Ba2B10O17 [P-1], on the r2SCAN structure
functional: G0W0@r2SCAN, plus r2SCAN's shift by spin-orbit coupling
calculated least direct gap: 9.11 eV

ordered VSe₁.₅Te₀.₅ [P-6m2, #187]
functional: rVV10
magnetic moment: 0.32 μB per atom

SrAg₅ [P6/mmm, #191]
functional: r2SCAN meta-GGA
plasma energy: 6.5 eV
root mean square Fermi speed: 0.99 ×10⁶ m/s
coupling weighted logarithmic mean phonon energy: 8.5 meV
coupling weighted root mean square phonon energy: 10 meV
lambda times mean square phonon energy: 30 meV²
phonon energy below which half of lambda lies: 8.1 meV

Ba₆RhPdAg₂ [P2₁/c, #14]
functional: r2SCAN meta-GGA
nearest neighbours (Ba–Rh): 3.04 Å
nearest neighbours (Ba–Pd): 3.15 Å
nearest neighbours (Ba–Ag): 3.42 Å

MgP₂ [P4₃2₁2, #96]
functional: r2SCAN meta-GGA
distance to the next valence band: 0.00 eV

Ba₂LaCr₃O₈ [P4/mmm, #123]
functional: PBE+U
largest spin moment on one atom: 2.850 μB

Pd4AuSe [C2/c]
functional: r2SCAN meta-GGA
resistivity times mean free path along worst axis: 16.4 ×10⁻¹⁶ Ω m²

Ru₂O₂(SO₄) [Pnma, #62]
functional: r2SCAN+rVV10
largest atomic moment: 0.37 μB
magnetisation: 0.00 T
lead of parallel spins over the best other order: -44 meV per magnetic atom